Calculated properties

PBE run on Cu2SnO3 (Cc, no. 9) finished: unit cell volume = 353.3 Å³, number of atoms in the cell = 24